Computed values

Within r2SCAN+rVV10, CrCdCs2Cl6 [I4/mmm, #139] is found to have a conventional cell volume of 543.6 Å³ and a number of atoms in the cell of 20.